First-principles data

At the r2SCAN level, Au2CuInSb [P3m1, no. 156] shows a unit cell volume of 102.1 Å³, a number of atoms in the cell of 5 and a volume per atom of 20.42 Å³. At the SCAN+rVV10 level, Bi3S4 [C2/m, no. 12] shows a unit cell volume (Z = 2) of 365.1 Å³. At the r2SCAN+rVV10 level, Bi2Sn2Se2S3 [P-3m1, no. 164] shows a unit cell volume (Z = 1) of 237.2 Å³ and a volume per atom of 26.35 Å³. At the PBEsol level, Nb3Pd [Cmmm, no. 65] shows a unit cell volume of 133.3 Å³, a number of atoms in the cell of 8 and a volume per atom of 16.67 Å³. At the PBE level, Ge3C [P-4m2, no. 115] shows a unit cell volume (4 atoms) of 70.30 Å³ and a volume per atom of 17.58 Å³. At the r2SCAN+rVV10 level, Au2(SO3)Se3 [Pmma, no. 51] shows a unit cell volume (18 atoms) of 405.5 Å³ and a volume per atom of 22.53 Å³. According to r2SCAN+rVV10, Mg2Ga2Te2Se3 [P-3m1, no. 164] has a unit cell volume of 229.8 Å³, a number of formula units Z of 1 and a volume per atom of 25.53 Å³. According to PBEsol, Zn2PCl [P3m1, no. 156] has a unit cell volume (4 atoms) of 87.66 Å³ and a volume per atom of 21.91 Å³.